{"formula": "ordered TaNiGe0.25Si0.75", "sg": "Pm, monoclinic", "xc": "r2SCAN, quasi-harmonic to first order, at constant pressure, with the electrons' part, if any", "heat capacity at constant pressure at 300 K (r2SCAN) [J/(mol K)]": 69.0}
{"formula": "thortveitite-type Lu2Si2O7", "xc": "r2SCAN, quasi-harmonic to first order, at constant pressure", "heat capacity at constant pressure at 300 K (r2SCAN) [J/(mol K)]": 188}
{"formula": "fergusonite NbNdO4", "xc": "r2SCAN, quasi-harmonic to first order, at constant pressure, with the electrons' part, if any", "heat capacity at constant pressure at 300 K (r2SCAN) [J/(mol K)]": 118.8}
{"formula": "zinc-blende GeSi", "sg": "F-43m", "xc": "r2SCAN, quasi-harmonic to first order, at constant pressure", "heat capacity at constant pressure at 300 K (r2SCAN) [J/(mol K)]": 43.0}
{"formula": "NaLi4LuSi2O8", "sg": "Pbcm", "xc": "r2SCAN, quasi-harmonic to first order, at constant pressure, with the electrons' part, if any", "heat capacity at constant pressure at 300 K (r2SCAN) [J/(mol K)]": 280}
{"formula": "MoTaLiO6", "sg": "P-421m, tetragonal", "xc": "r2SCAN, quasi-harmonic to first order, at constant pressure, with the electrons' part, if any", "heat capacity at constant pressure at 300 K (r2SCAN) [J/(mol K)]": 167.4}
{"formula": "BiPbO2I", "sg": "Cmcm, orthorhombic", "xc": "r2SCAN, quasi-harmonic to first order, at constant pressure", "heat capacity at constant pressure at 300 K (r2SCAN) [J/(mol K)]": 116.0}
{"formula": "GdF3", "sg": "P63/m", "xc": "r2SCAN, quasi-harmonic to first order, at constant pressure, with the electrons' part, if any", "heat capacity at constant pressure at 300 K (r2SCAN) [J/(mol K)]": 87.6, "measured": "GdF3 (Pnma): heat capacity 88.4 J/(mol K) (298.15 K)"}
{"formula": "antifluorite Mg2C", "xc": "r2SCAN, quasi-harmonic to first order, at constant pressure", "heat capacity at constant pressure at 300 K (r2SCAN) [J/(mol K)]": 60.6}
{"formula": "Sn4Ni8ScTm3", "sg": "Pm-3m, cubic", "xc": "r2SCAN, quasi-harmonic to first order, at constant pressure, with the electrons' part, if any", "heat capacity at constant pressure at 300 K (r2SCAN) [J/(mol K)]": 408}
{"formula": "LiNa2Br3", "sg": "P-3m1, trigonal", "xc": "r2SCAN, quasi-harmonic to first order, at constant pressure", "heat capacity at constant pressure at 300 K (r2SCAN) [J/(mol K)]": 157.2}
{"formula": "AlGe3Si6", "sg": "I-4m2, tetragonal", "xc": "r2SCAN, quasi-harmonic to first order, at constant pressure", "heat capacity at constant pressure at 300 K (r2SCAN) [J/(mol K)]": 213}